Calculated properties

* tetragonal LaPd3Si (lanthanum palladium silicide) (space group No. 99): PBEsol+DMFT electronic heat capacity coefficient γ 5.415 mJ/(mol K²)
* rhombohedral intermetallic RhCoPt2 (space group No. 166): PBEsol+DMFT electronic heat capacity coefficient γ 46.12 mJ/(mol K²)
* tetragonal Ni14GaP (nickel gallium phosphide) (space group No. 123): r2SCAN meta-GGA energy above hull 87 meV/atom, cohesive energy 4.57 eV/atom, states at Fermi level 1.19 per eV per atom, unenhanced Sommerfeld coefficient 44.8 mJ/(mol K²), density 9.01 g/cm³
* rhombohedral Fr3Mn2Br8 (francium manganese bromide) (space group No. 166): r²SCAN+U+rVV10 energy above hull 82 meV/atom, states at Fermi level 0.61 per eV per atom, unenhanced Sommerfeld coefficient 18.8 mJ/(mol K²), density 4.74 g/cm³, formation energy with spin-orbit coupling -1.483 eV/atom
* tetragonal ErTiGe (erbium titanium germanide) (space group No. 129): PBEsol+DMFT electronic heat capacity coefficient γ 7.356 mJ/(mol K²)
* cubic intermetallic Sr3Ru4Ga4 (space group No. 217): r2SCAN meta-GGA energy above hull 6 meV/atom, cohesive energy 4.15 eV/atom, states at Fermi level 0.30 per eV per atom, unenhanced Sommerfeld coefficient 7.9 mJ/(mol K²), density 6.69 g/cm³
* tetragonal intermetallic CoIrSn4 (space group No. 123): r2SCAN meta-GGA energy above hull 41 meV/atom, cohesive energy 4.26 eV/atom, states at Fermi level 0.40 per eV per atom, unenhanced Sommerfeld coefficient 5.70 mJ/(mol K²), density 9.83 g/cm³, formation energy with spin-orbit coupling -0.099 eV/atom
* YAg2In (space group Fm-3m): r2SCAN meta-GGA energy above hull 0.0 meV/atom, cohesive energy 3.47 eV/atom, states at Fermi level 0.34 per eV per atom, unenhanced Sommerfeld coefficient 3.16 mJ/(mol K²), density 8.29 g/cm³